compound, space group, case, functional, isotropic Eliashberg Tc [K]
Mg4B4O, P-3m1, spin-orbit: if heavy, isotropic Eliashberg theory in r2SCAN, 9.2
Nb9Mo7, Pm-3m, -, isotropic Eliashberg theory in r2SCAN, 0.0